Calculated properties

RhSr2BaO5 (space group Immm, #71) by HSE06 → computed VBM–CBM gap 1.51 eV